Calculated properties

K4Cu8Te11 in C2/m by r2SCAN+rVV10 => per-atom electron population of the occupied Te(5p) states 4.6, normalized first moment of the occupied Te 5p projected density of states about EF -3.35 eV
orthorhombic BaSrAuZn in Amm2 by r2SCAN => per-atom electron population of the occupied Ba(5p) states 6.0, normalized first moment of the occupied Ba 5p projected density of states about EF -14.24 eV, per-atom electron population of the occupied Au(5d) states 9.8, normalized first moment of the occupied Au 5d projected density of states about EF -4.64 eV, per-atom electron population of the occupied Zn(3d) states 10, normalized first moment of the occupied Zn 3d projected density of states about EF -7.45 eV